[PBE] Co2PtNi9 (P4/mmm) (remark: another spin order may be lower): magnetic moment = 9.64 μB/formula unit
[r²SCAN] Lu7Pt4Ge6 (lutetium platinum germanide) (#69): magnetic moment = 0.00 μB/formula unit
[r²SCAN] BaNiAl4 (Cmcm): magnetic moment = 0.00 μB/formula unit
[vdW-DF] ZnNi3O4 (zinc nickel oxide) (#166): magnetic moment = 0.00 μB/formula unit
[M06-SX] tetrataenite (FeNi): magnetic moment = 3.76 μB/formula unit
[PBEsol] CoNi3PtGe (P3m1) (remark: another spin order may be lower): magnetic moment = 1.65 μB/formula unit
[AM05+SOC] NdS (Fm-3m) (remark: other calculations of this phase find no net moment): magnetic moment = 3.63 μB/formula unit
[r²SCAN] CdInAlO4 (cadmium indium aluminum oxide) (#91): magnetic moment = 0.00 μB/formula unit